DFT results

r2SCAN predicts that La4Cu3Ag (#25) has a ΔE_hull of 24 meV atom⁻¹, a cohesive energy per atom of 3.95 eV/atom, a N(EF) of 0.76 per eV per atom, a bare Sommerfeld coefficient of 14.40 mJ/(mol K²) and a volumetric mass density of 6.83 g/cm³.

r²SCAN+U predicts that Ba2Eu3Cu2Mn2O12 (#139) has a ΔE_hull of 10 meV atom⁻¹, a N(EF) of 0.42 per eV per atom, a bare Sommerfeld coefficient of 20.8 mJ/(mol K²) and a volumetric mass density of 7.25 g/cm³.